Simulation summary

At the r²SCAN+rVV10 level, TiSe2 in R-3m shows a luminous transmittance of a 10 nm thick film of 62 %, a spectral width of the indefinite-permittivity range of 0.02 eV and an absorptive part ε2 of the interband dielectric function averaged from 800 to 2500 nm of 13.

According to r²SCAN, SrNb5O8 in P4/m has a luminous transmittance of a 10 nm thick film of 36 %, a spectral width of the indefinite-permittivity range of 0.00 eV and an absorptive part ε2 of the interband dielectric function averaged from 800 to 2500 nm of 5.1.

At the r²SCAN level, Sc3Zr5N8 in R-3m shows a luminous transmittance of a 10 nm thick film of 85 %, a spectral width of the indefinite-permittivity range of 0.00 eV and an absorptive part ε2 of the interband dielectric function averaged from 800 to 2500 nm of 9.5.

According to r²SCAN, Ca4PtAg in P4/mmm has a luminous transmittance of a 10 nm thick film of 45 %, a spectral width of the indefinite-permittivity range of 0.00 eV and an absorptive part ε2 of the interband dielectric function averaged from 800 to 2500 nm of 27.

According to r²SCAN+rVV10, Y4SbSe3 in I4/mmm has a luminous transmittance of a 10 nm thick film of 79 %, a spectral width of the indefinite-permittivity range of 0.00 eV and an absorptive part ε2 of the interband dielectric function averaged from 800 to 2500 nm of 2.9.

According to r²SCAN, La4N3S in R-3m has a luminous transmittance of a 10 nm thick film of 80 %, a spectral width of the indefinite-permittivity range of 0.23 eV and an absorptive part ε2 of the interband dielectric function averaged from 800 to 2500 nm of 9.2.

According to r²SCAN, SrSnS2F in P4/nmm has a luminous transmittance of a 10 nm thick film of 71 %, a spectral width of the indefinite-permittivity range of 1.08 eV and an absorptive part ε2 of the interband dielectric function averaged from 800 to 2500 nm of 0.65.

At the r²SCAN+rVV10 level, MgPtTe2 in Immm shows a luminous transmittance of a 10 nm thick film of 23 %, a spectral width of the indefinite-permittivity range of 0.27 eV and an absorptive part ε2 of the interband dielectric function averaged from 800 to 2500 nm of 0.62.

At the r²SCAN+rVV10 level, LaAuSb in P3m1 shows a luminous transmittance of a 10 nm thick film of 29 %, a spectral width of the indefinite-permittivity range of 0.13 eV and an absorptive part ε2 of the interband dielectric function averaged from 800 to 2500 nm of 9.6.